Simulation summary

We ran r2SCAN+D3(BJ) on Ni₃GeSe₂ (P6₃/mmc, No. 194) and found that its cell volume V (12 atoms) is 190.1 Å³.